Calculated properties

Pt2Ta5Ti [P-4m2] by DFT (PBEsol) => electronic DOS in a window of about ±0.2 eV centered on the Fermi energy 0.747 states/eV per atom, shear modulus (VRH average) 112.8 GPa, aggregate Young's modulus Y (VRH) 291.7 GPa, c11 461.3 GPa, c12 125.5 GPa, c13 123.4 GPa
Y6GeTe3Se2(0 1 0) slab [C2/m], 12.4 Å film by HSE12s => electronic DOS in a window of about ±0.2 eV centered on the Fermi energy 0.517 states/eV per atom